With DFT (r2SCAN), we obtain for Ti₂ZrAg₂S₆ [P3̄1m] a net magnetic moment of 0.00 μB/formula unit.